DFT results

| compound | symmetry | method | remark | result |
|---|---|---|---|---|
| ordered GaTe$_{0.5}$Se$_{0.5}$ | P6$_3$mc | SCAN+rVV10 | - | unit cell volume (8 atoms) 219.0 Å³ |
| tantalum boride TaB$_6$ | P6$_3$/mmc | r²SCAN | - | unit cell volume 110.6 Å³; number of atoms in the cell 14; volume per atom 7.900 Å³ |
| Hf5WZn2 | I4/mmm | PET-OMAD-S (machine-learned potential) | - | unit cell volume 299.0 Å³; number of atoms in the cell 16 |
| rubidium oxide RbO$_3$ | I4/mcm | PBE | - | unit cell volume 639.6 Å³; number of atoms in the cell 32 |
| monoclinic InSe | - | PET-OMAD-S+D3(BJ) (machine-learned potential) | doubtful: it relaxed to a cell whose proportions differ from the given one's by over 8% | unit cell volume 190.1 Å³; number of formula units Z 4 |
| Na-In compound NaIn$_3$ | I4/mmm | WC | - | unit cell volume 197.6 Å³; number of formula units Z 2 |
| BaCuSb | P63/mmc | WC | - | unit cell volume (6 atoms) 169.2 Å³ |
| diamond cubic Si | Fd$\bar{3}$m | r²SCAN | - | unit cell volume (8 atoms) 161.8 Å³; volume per atom 20.23 Å³ |
| HfTiCSb | P-6m2 | r²SCAN | - | unit cell volume (Z = 2) 129.2 Å³ |
| Ta2RhAl3 | P63/mmc | HSEsol+SOC | - | unit cell volume 178.8 Å³; number of formula units Z 2 |
| CrLi$_6$Mg$_3$O$_{12}$Si$_2$ | P1 | r2SCAN+U | - | unit cell volume 502.1 Å³; number of atoms in the cell 48 |
| Ti-W-Au compound Ti$_3$WAu$_2$ | P4/mmm | r²SCAN | - | unit cell volume 100.4 Å³; number of formula units Z 1 |